PBE gives m-ZrO2 a unit cell volume of 144.1 Å³, a number of atoms in the cell of 12 and a volume per atom of 12.01 Å³.
PBE gives trigonal Ag3 Br2 F1 (#164) a cell volume of 126.9 Å³, a number of atoms in the cell of 6 and a volume per atom of 21.14 Å³.
PBE+D3(BJ) predicts that tetragonal Hg1 S1 Te1 Zn1 (#115) has a unit-cell volume (8 atoms) of 216.5 Å³.
PBE+D3(BJ) predicts that trigonal As1 Bi2 Cl1 Lu2 (#156) has a volume of the conventional unit cell of 329.8 Å³, a number of formula units Z of 2 and a volume per atom of 27.48 Å³.
PBE+D3 predicts that cubic F1 K3 Te1 (#221) (remark: doubtful) has a unit cell volume of 144.6 Å³, a number of formula units Z of 1 and a volume per atom of 28.92 Å³.
r²SCAN+rVV10 predicts that monoclinic Ag2 Al2 Cu1 O12 V3 (#15) has a unit-cell volume (Z = 4) of 931.2 Å³.
PBE gives hcp Au (#194) a conventional cell volume of 36.51 Å³ and a number of atoms in the cell of 2.
MACE-MPA-0+D3(BJ) (machine-learned potential) predicts that orthorhombic La1 N1 O2 Zr1 (#24) has a unit cell volume of 283.5 Å³ and a number of formula units Z of 4.
PET-OMAD-S (machine-learned potential) predicts that monoclinic ordered RuGe0.5Si0.5 (#4) has a unit-cell volume (8 atoms) of 107.7 Å³.
MACE-MPA-0 (machine-learned potential) predicts that tetragonal Sb2 Sc1 (#129) has a unit-cell volume (Z = 2) of 151.1 Å³.
r²SCAN+rVV10 gives tetragonal Ca1 In4 V2 (#139) (remark: not the ground state) a unit cell volume of 298.0 Å³ and a number of atoms in the cell of 14.
r²SCAN predicts that tetragonal Cr1 W2 (#139) has a unit-cell volume of 86.82 Å³ and a number of formula units Z of 2.
r²SCAN+U predicts that monoclinic Cr1 Fe5 Li6 Ni3 O15 (#15) has a volume of the unit cell of 1067 Å³ and a number of formula units Z of 4.
MEAM (force field) gives cubic Al1 N1 (#216) a cell volume (8 atoms) of 83.17 Å³.
EAM (force field) predicts that tetragonal Ni8 Pd1 (#139) has a unit cell volume (18 atoms) of 204.9 Å³ and a volume per atom of 11.38 Å³.
HSE12 predicts that BaNi2P2 (I4/mmm) (remark: doubtful: it relaxed to a cell whose proportions differ from the given one's by over 8%) has a volume of the unit cell of 184.9 Å³, a number of atoms in the cell of 10 and a volume per atom of 18.49 Å³.
SevenNet-l3i5 (machine-learned potential) gives tetragonal Mo4 N4 Zr1 (#87) a volume of the conventional unit cell (Z = 2) of 206.6 Å³.
r²SCAN+rVV10 gives CdB12H12 (Cc) a cell volume V of 883.0 Å³, a number of formula units Z of 4 and a volume per atom of 8.830 Å³.
r²SCAN+rVV10 gives keatite (SiO2) a unit-cell volume (36 atoms) of 471.2 Å³.
r²SCAN+rVV10 gives triclinic Cu1 O7 Ta1 W1 (#1) a unit cell volume (Z = 8) of 945.6 Å³ and a volume per atom of 11.82 Å³.
PET-OMAD-S (machine-learned potential) predicts that hexagonal N2 Nb1 Ta1 (#174) has a volume of the conventional unit cell of 135.5 Å³, a number of formula units Z of 3 and a volume per atom of 11.29 Å³.
r²SCAN predicts that Sc6Te3SeS2 (C2/m) has a volume of the unit cell of 523.1 Å³ and a number of atoms in the cell of 24.
r²SCAN+rVV10 gives wurtzite HgS (#186) a volume of the unit cell (Z = 2) of 102.5 Å³.
LDA gives hexagonal Ge1 Mn1 Ni1 (#194) a volume of the conventional unit cell (Z = 2) of 69.05 Å³ and a volume per atom of 11.51 Å³.